Calculated properties

With DFT-r2SCAN, we obtain for K3Se2S [P-62m] a volume of the unit cell (12 atoms) of 399.1 Å³ and a volume per atom of 33.26 Å³.
With r2SCAN+rVV10, we obtain for HfSn2F8 [#12] a unit cell volume of 366.1 Å³ and a number of atoms in the cell of 22.
Calculations on HfSnS4 [#11] with rev-vdW-DF2 yield a unit cell volume (12 atoms) of 272.1 Å³ and a volume per atom of 22.67 Å³.
With r2SCAN+rVV10, we obtain for LiCaF3 [#62] a cell volume V (20 atoms) of 213.0 Å³.
With optB86b-vdW, we obtain for CsLiO [Pnma] a conventional cell volume (Z = 4) of 230.3 Å³.
Calculations on C18Br6 [Fdd2] with HSE06+D3(BJ) yield a unit cell volume (192 atoms) of 3708 Å³.
Calculations on Cs2AgF5 [P4/mmm] with DFT-PBEsol (remark: doubtful: it relaxed to a cell whose proportions differ from the given one's by over 8%) yield a volume of the unit cell of 176.0 Å³, a number of atoms in the cell of 8 and a volume per atom of 22.00 Å³.
Calculations on Li2CdAs4O12 [#148] with r2SCAN+rVV10 yield a unit-cell volume (hexagonal axes, 57 atoms) of 578.6 Å³.
With DFT-PBEsol, we obtain for cubic BAs [F-43m] a unit-cell volume (8 atoms) of 109.1 Å³.
With DFT-r2SCAN, we obtain for InI [Cmcm] a volume of the conventional unit cell (8 atoms) of 302.5 Å³.
With r2SCAN+rVV10+SOC, we obtain for TaW2Nb [#12] a unit cell volume (8 atoms) of 133.1 Å³ and a volume per atom of 16.64 Å³.
Calculations on Nb4GaC2P [#187] with DFT-PBEsol yield a unit cell volume of 110.2 Å³, a number of atoms in the cell of 8 and a volume per atom of 13.78 Å³.
With DFT-r2SCAN, we obtain for In5S8 [#216] a unit cell volume (Z = 4) of 1242 Å³.
With r2SCAN-L, we obtain for Ti2WAl [#225] a volume of the conventional unit cell (16 atoms) of 254.9 Å³ and a volume per atom of 15.93 Å³.
With r2SCAN+D3(BJ)-ATM+SOC, we obtain for Cs2ScCl5 [#123] a unit-cell volume (Z = 1) of 277.6 Å³.
Calculations on TaZn2Sb [I-4m2] with OFR2 yield a volume of the conventional unit cell (8 atoms) of 133.6 Å³ and a volume per atom of 16.70 Å³.
With CHGNet 0.3.0 (machine-learned potential), we obtain for Bi2O2Se [#139] a cell volume of 192.3 Å³ and a number of formula units Z of 2.
Calculations on tetragonal PbTiO3 with PBEsol+U yield a unit cell volume of 62.12 Å³, a number of atoms in the cell of 5 and a volume per atom of 12.42 Å³.
Calculations on TiNi4Al3 [P4/mmm] with DFT-r2SCAN yield a cell volume (8 atoms) of 97.28 Å³.
Calculations on BaLa4Al5 [#123] with DFT-r2SCAN yield a unit cell volume of 291.8 Å³ and a number of atoms in the cell of 10.
Calculations on V3RuCN3 [#156] with DFT-PBEsol yield a cell volume V of 70.64 Å³ and a number of atoms in the cell of 8.
Calculations on CoPdNi2Si4 [#6] with MS-B86bl yield a volume of the conventional unit cell of 99.71 Å³ and a number of atoms in the cell of 8.
With DFT-r2SCAN, we obtain for Sr2ZnP2 [#72] a unit-cell volume (20 atoms) of 501.9 Å³ and a volume per atom of 25.10 Å³.
Calculations on CuInSi2O6 [#146] with MACE-MPA-0 (machine-learned potential) yield a cell volume (hexagonal axes, 30 atoms) of 307.1 Å³.
With DFT-HSE06, we obtain for ZnPtNi2N [#123] a unit cell volume (5 atoms) of 56.60 Å³ and a volume per atom of 11.32 Å³.
With WC, we obtain for CSi5N8 [F-43m] a volume of the unit cell (56 atoms) of 437.0 Å³ and a volume per atom of 7.804 Å³.
Calculations on Sc3GaN [#221] with DFT-r2SCAN yield a conventional cell volume of 83.39 Å³ and a number of atoms in the cell of 5.
With r2SCAN+rVV10, we obtain for Ga3Si2HSe3 [#164] a cell volume V (18 atoms) of 399.6 Å³.
With DFT-r2SCAN, we obtain for Pb2ZrTiO6 [#107] a unit-cell volume of 271.8 Å³, a number of atoms in the cell of 20 and a volume per atom of 13.59 Å³.
Calculations on RbAu2Br5Cl2 [#15] with r2SCAN+rVV10 yield a volume of the unit cell of 1220 Å³, a number of atoms in the cell of 40 and a volume per atom of 30.51 Å³.
Calculations on Pt7Al [#225] with DFT-r2SCAN yield a unit-cell volume (32 atoms) of 481.9 Å³ and a volume per atom of 15.06 Å³.
Calculations on MgW2O6 [P-31m] with PET-OMAD-S (machine-learned potential) yield a unit cell volume (9 atoms) of 100.5 Å³.